formula & symmetry & case & theory & remark & result & measured \\
\hline
57R-SiC & - & (01-12) slab, outermost layer SiC (out of Si4C4), subsurface a half layer of Si4C4, Si3C3 (out of Si4C4), Si2C2 (out of Si3C3) and Si4C4, from the bulk band edges & DFT-HSE06 & - & surface electron affinity 3.37 eV & SiC (4H, P63mc): surface electron affinity 3.4 eV \\
orthorhombic ordered Mg0.2Zn0.4Hg0.4Te & Imm2, #44 & - & DFT-HSE06 & without LO-TO splitting & highest zone-center phonon frequency 280 cm⁻¹ & - \\